First-principles data

Crystal	Space group	System	Theory	Enthalpy relative to the Fd3̄m phase [meV atom⁻¹]
lead metastannate (PbSnO₃)	C2/m, No. 12	at 6 GPa	DFT (PBEsol)	-84.29